Computed values

| Formula | Symmetry | Functional | Result |
|---|---|---|---|
| Cd3STe2 | No. 44 | SevenNet-l3i5 (machine-learned potential) | unit cell volume (12 atoms) 392.0 Å³; volume per atom 32.67 Å³ |
| tetragonal TlInTe2 | No. 140 | DFT (PBEsol) | unit cell volume (16 atoms) 502.0 Å³; volume per atom 31.37 Å³ |
| Mg2TiRh4Ga | P4/mmm | r2SCAN meta-GGA | unit cell volume 113.3 Å³; number of atoms in the cell 8 |
| Sc2TeSe | No. 156 | r2SCAN+D3(BJ) | unit cell volume (12 atoms) 295.6 Å³; volume per atom 24.63 Å³ |
| Ti5Ge3 | No. 193 | MACE-MPA-0 (machine-learned potential) | unit cell volume 260.0 Å³; number of formula units Z 2 |
| MgW | No. 65 | DFT (PBEsol) | unit cell volume 66.49 Å³; number of atoms in the cell 4; volume per atom 16.62 Å³ |
| RbCdCl3 | No. 62 | r2SCAN+rVV10 | unit cell volume 531.6 Å³; number of atoms in the cell 20 |
| CdHgS2 | No. 156 | PW91 | unit cell volume 107.4 Å³; number of formula units Z 1 |
| ScIn2Al2N5 | R3m | HSE06 hybrid DFT | unit cell volume (hexagonal axes) 396.2 Å³; number of atoms in the cell 30; volume per atom 13.21 Å³ |
| MnNi2Al4 | No. 166 | DFT (PBEsol) | unit cell volume (hexagonal axes, 21 atoms) 276.2 Å³ |
| beta-Ni2As2O7 | C2/m | r2SCAN+U | unit cell volume (22 atoms) 255.6 Å³ |
| Sr2PI | R-3m | PET-OMAD-S (machine-learned potential) | unit cell volume (hexagonal axes) 399.3 Å³; number of atoms in the cell 12 |
| RbGaOSe | No. 25 | MACE-MPA-0 (machine-learned potential) | unit cell volume (Z = 1) 95.94 Å³ |
| InAlSe2 | Pnma | r2SCAN+rVV10 | unit cell volume 433.2 Å³; number of atoms in the cell 16; volume per atom 27.08 Å³ |
| BaBe2Si2 | No. 139 | DFT (PBE) | unit cell volume (10 atoms) 176.5 Å³ |
| SnSiC2 | No. 186 | DFT (PBE) | unit cell volume 106.8 Å³; number of formula units Z 2; volume per atom 13.35 Å³ |
| SrRh6SbAs3 | No. 187 | DFT-LDA | unit cell volume 174.7 Å³; number of atoms in the cell 11; volume per atom 15.88 Å³ |
| SrTiO3 | No. 127 | DFT (PBE) | unit cell volume (10 atoms) 122.4 Å³ |
| Y2SbO2 | No. 139 | HSE06 hybrid DFT | unit cell volume (10 atoms) 195.5 Å³; volume per atom 19.55 Å³ |
| Ag4(SeO4)Te | No. 198 | r2SCAN meta-GGA | unit cell volume (Z = 4) 701.6 Å³; volume per atom 17.54 Å³ |
| ZrIr2In | No. 47 | vdW-DF3-opt1 | unit cell volume 68.34 Å³; number of atoms in the cell 4 |
| BeTe | No. 216 | r2SCAN meta-GGA | unit cell volume 181.1 Å³; number of atoms in the cell 8 |
| K2CdP2O6 | No. 12 | r2SCAN meta-GGA | unit cell volume 315.3 Å³; number of formula units Z 2 |
| Cd2Ge | No. 225 | r2SCAN meta-GGA | unit cell volume 278.5 Å³; number of formula units Z 4; volume per atom 23.21 Å³ |